DFT results

Q: What does r2SCAN give for a random alloy of Cu2Zn0.5Fe0.5SnS4 (I-42m)?
A: The E_f is -0.5 eV per atom.

Q: What does r2SCAN give for a random solid solution of HfxZr1−xC (x = 0.5) (Fm-3m, No. 225)?
A: The E_f is -1.0 eV per atom.

Task: estimate the r2SCAN+U result for K2WF7 (C2/c, No. 15).
Answer: E_f -3.0 eV per atom

Task: estimate the r2SCAN result for Sc2PtGa3 (P3m1).
Answer: E_f -0.9 eV per atom

Q: What does r2SCAN+U give for Fr2NpCl6 (Fm-3m, No. 225)?
A: The E_f is -2.3 eV per atom.

Q: What does r2SCAN give for PaNi2H6 (P6/mmm, No. 191)?
A: The E_f is -0.3 eV per atom.

Task: estimate the r2SCAN+rVV10 result for MnInAlS4 (R3m).
Answer: E_f -1.0 eV per atom

Task: estimate the r2SCAN result for Ca2MoN3 (C2/c).
Answer: E_f -1.1 eV per atom

Task: estimate the MACE-MPA-0 (machine-learned potential) result for Zr2NbCN (C2, No. 5).
Answer: E_f -1.0 eV per atom

Task: estimate the OFR2 result for Li2SrSiO4 (lithium strontium orthosilicate) (I-42m, No. 121).
Answer: E_f -2.7 eV per atom

Q: What does HSE06 give for Sc2ZrGa (P4/mmm, No. 123)?
A: The E_f is -0.4 eV per atom.

Task: estimate the r2SCAN result for K4As2O7 (C2/c).
Answer: E_f -1.8 eV per atom

Task: estimate the r2SCAN result for Ca2Ni2Ge3 (Cmcm, No. 63).
Answer: E_f -0.5 eV per atom

Q: What does r2SCAN give for Ge3SiO8 (P-4)?
A: The E_f is -2.0 eV per atom.

Task: estimate the r2SCAN result for Pu2O2Se (P-3m1, No. 164).
Answer: E_f -3.0 eV per atom

Q: What does r2SCAN+rVV10 give for Cu16Cd8Sn7RuTe16S16 (Fmm2)?
A: The E_f is -0.3 eV per atom.

Q: What does r2SCAN give for AgAuBi8 (C222, No. 21)?
A: The E_f is 0.1 eV per atom.

Q: What does r2SCAN+U+rVV10 give for RbBa2CrCl8 (P-1, No. 2)?
A: The E_f is -2.3 eV per atom.

Q: What does r2SCAN+rVV10 give for ScSb2S4Br (C2/m)?
A: The E_f is -1.0 eV per atom.

Task: estimate the PBEsol result for Ru7Pd (Im-3m, No. 229).
Answer: E_f 0.6 eV per atom

Task: estimate the r2SCAN+rVV10 result for MnPSe3 (R-3).
Answer: E_f -0.5 eV per atom

Q: What does r2SCAN+rVV10 give for LiHg10MoSe4S8 (P1, No. 1)?
A: The E_f is -0.3 eV per atom.

Task: estimate the r2SCAN result for Pd2V8O15 (C2/c, No. 15).
Answer: E_f -2.2 eV per atom

Task: estimate the r2SCAN result for CoPdAl2 (P4/mmm, No. 123).
Answer: E_f -0.7 eV per atom

Q: What does r2SCAN give for CeTm3S6 (P21/m, No. 11)?
A: The E_f is -2.4 eV per atom.

Q: What does PET-OMAD-S (machine-learned potential) give for SnPb3CGe3 (P3m1, No. 156)?
A: The E_f is 0.6 eV per atom.

Q: What does r2SCAN+D4 give for InAl3B2P6 (P3m1)?
A: The E_f is -0.3 eV per atom.

Task: estimate the MACE-MPA-0 (machine-learned potential) result for RuPt4Ni3 (I4/mmm, No. 139).
Answer: E_f 0.0 eV per atom

Task: estimate the r2SCAN result for Nb3Co (Pm-3n).
Answer: E_f 0.0 eV per atom

Task: estimate the r2SCAN+U result for Li12Mn2O9 (P1).
Answer: E_f -2.0 eV per atom

Q: What does r2SCAN give for Mg3N2 (magnesium nitride) (P63/mmc, No. 194) (ISPIN = 1)?
A: The E_f is -0.9 eV per atom.
Measurements on Mg3N2 (Ia-3) find a formation enthalpy of -110.24 kcal/mol (298.15 K).

Task: estimate the rev-vdW-DF2 result for TaNO2F6 (C2/m, No. 12).
Answer: E_f -2.2 eV per atom